Computed values

At the r²SCAN level, monoclinic Ag2MgSiSe4 in Pc shows a shear modulus of 15 GPa and a Young's modulus of 40 GPa.